Computed values

r2SCAN+U+rVV10 run on NiSnF₄ (space group C2) finished: zz component of the Sn electric-field-gradient tensor in its principal axis system = -20.5 ×10²¹ V/m², Sn-site field-gradient asymmetry parameter = 0.48
HSE run on Ca4SSe3 (space group P4/mmm) finished: calculated direct gap Eg,dir = 3.101 eV